Computed values

formula; space group; theory; result
orthorhombic ZrTaC; Pmmn; r2SCAN; "average Bader charge of Zr 1.01 e; average Bader charge of Ta 1.16 e; average Bader charge of C -2.17 e"
monoclinic RbFe2PdCl8; C2/m; r2SCAN+U+rVV10; "average Bader charge of Rb 0.90 e; average Bader charge of Fe 1.58 e; average Bader charge of Pd 0.61 e; average Bader charge of Cl -0.58 e"
monoclinic Ba2Mn2P2N; C2/m; r2SCAN; "average Bader charge of Ba 1.33 e; average Bader charge of Mn 0.93 e; average Bader charge of P -1.46 e; average Bader charge of N -1.60 e"
Fe25Si9; P-3; r2SCAN; "average Bader charge of Fe 0.07 e; average Bader charge of Si -0.20 e"
orthorhombic La4AuGeN; Cmcm; r2SCAN; "average Bader charge of La 1.45 e; average Bader charge of Au -2.02 e; average Bader charge of Ge -1.96 e; average Bader charge of N -1.82 e"
orthorhombic Mg3Zn2In; Cmmm; r2SCAN; "average Bader charge of Mg 1.52 e; average Bader charge of Zn -1.52 e; average Bader charge of In -1.52 e"
inverse perovskite Sc3AlC; -; r2SCAN; "average Bader charge of Sc 1.53 e; average Bader charge of Al -2.22 e; average Bader charge of C -2.38 e"
orthorhombic ErBiGeO5; Pbca; r2SCAN; "average Bader charge of Er 2.26 e; average Bader charge of Bi 1.95 e; average Bader charge of Ge 2.45 e; average Bader charge of O -1.33 e"
orthorhombic Ba3Ti2S7; Cmmm; r2SCAN+rVV10; "average Bader charge of Ba 1.50 e; average Bader charge of Ti 1.87 e; average Bader charge of S -1.18 e"
monoclinic Nb2VS4; C2/m; r2SCAN; "average Bader charge of Nb 1.48 e; average Bader charge of V 1.40 e; average Bader charge of S -1.09 e"
AgCu4(PO4)3; C2/c; r2SCAN+U; "average Bader charge of Ag 0.75 e; average Bader charge of Cu 1.32 e; average Bader charge of P 3.87 e; average Bader charge of O -1.47 e"
rhombohedral Cs2CeTe3O12; R-3m; r2SCAN; "average Bader charge of Cs 0.91 e; average Bader charge of Ce 2.46 e; average Bader charge of Te 3.50 e; average Bader charge of O -1.23 e"
Na3Y3TeS8; R-3m; r2SCAN; "average Bader charge of Na 0.87 e; average Bader charge of Y 2.03 e; average Bader charge of Te 1.29 e; average Bader charge of S -1.25 e"
tetragonal Sr2Rh4ZnSb3; P-4m2; r2SCAN; "average Bader charge of Sr 1.41 e; average Bader charge of Rh -0.78 e; average Bader charge of Zn 0.27 e; average Bader charge of Sb 0.01 e"
triclinic Cu2Fe3Sb(PO4)6; P1; r2SCAN+U; "average Bader charge of Cu 1.38 e; average Bader charge of Fe 2.07 e; average Bader charge of Sb 3.25 e; average Bader charge of P 3.90 e; average Bader charge of O -1.48 e"
Ba2Pt3AuSb4; P-4m2; r2SCAN+rVV10; "average Bader charge of Ba 1.30 e; average Bader charge of Pt -1.02 e; average Bader charge of Au -0.63 e; average Bader charge of Sb 0.27 e"
rhombohedral Tl2NiHfO6; R3; r2SCAN+U; "average Bader charge of Tl 1.58 e; average Bader charge of Ni 1.37 e; average Bader charge of Hf 2.69 e; average Bader charge of O -1.21 e"
TeO2; C2; r2SCAN; "average Bader charge of Te 2.41 e; average Bader charge of O -1.20 e"
Rb4Pu3SnTe8; R-3m; r2SCAN+rVV10; "average Bader charge of Rb 0.78 e; average Bader charge of Pu 1.63 e; average Bader charge of Sn 0.77 e; average Bader charge of Te -1.10 e"
cubic Ra2LuSbO6; Fm-3m; r2SCAN; "average Bader charge of Ra 1.61 e; average Bader charge of Lu 2.20 e; average Bader charge of Sb 3.01 e; average Bader charge of O -1.41 e"
triclinic Tl5UTe5; P-1; r2SCAN+rVV10; "average Bader charge of Tl 0.43 e; average Bader charge of U 1.72 e; average Bader charge of Te -0.77 e"
monoclinic LiTl3Np2Te6; C2/m; r2SCAN+rVV10; "average Bader charge of Li 0.91 e; average Bader charge of Tl 0.48 e; average Bader charge of Np 1.68 e; average Bader charge of Te -0.95 e"
monoclinic CuAg2Au6; C2/m; r2SCAN; "average Bader charge of Cu 0.43 e; average Bader charge of Ag 0.24 e; average Bader charge of Au -0.15 e"
Y5Rh3; P4/ncc; r2SCAN; "average Bader charge of Y 1.46 e; average Bader charge of Rh -2.43 e"
triclinic RbAg2TaCl8; P-1; r2SCAN+rVV10; "average Bader charge of Rb 0.88 e; average Bader charge of Ag 0.61 e; average Bader charge of Ta 2.59 e; average Bader charge of Cl -0.59 e"
orthorhombic HfTaNi4; Imma; r2SCAN; "average Bader charge of Hf 1.55 e; average Bader charge of Ta 1.22 e; average Bader charge of Ni -0.69 e"
orthorhombic FeCr2IrO8; Cmmm; r2SCAN+U; "average Bader charge of Fe 1.95 e; average Bader charge of Cr 2.05 e; average Bader charge of Ir 2.15 e; average Bader charge of O -1.03 e"
triclinic C20H14I2N4O2; P-1; r2SCAN+rVV10; "average Bader charge of C 0.25 e; average Bader charge of O -1.25 e; average Bader charge of N -1.33 e; average Bader charge of I 0.47 e"
Li5AuO4; C2/m; r2SCAN; "average Bader charge of Li 0.89 e; average Bader charge of Au 0.98 e; average Bader charge of O -1.35 e"
orthorhombic RhGeTe4; Cmc2_1; r2SCAN+rVV10; "average Bader charge of Rh -0.27 e; average Bader charge of Ge 0.43 e; average Bader charge of Te -0.04 e"
monoclinic Cu2FeBr6; C2/c; r2SCAN+U+rVV10; "average Bader charge of Cu 0.68 e; average Bader charge of Fe 1.41 e; average Bader charge of Br -0.46 e"
Sr2BiAs2; P4/mbm; r2SCAN+rVV10; "average Bader charge of Sr 1.39 e; average Bader charge of Bi 0.01 e; average Bader charge of As -1.40 e"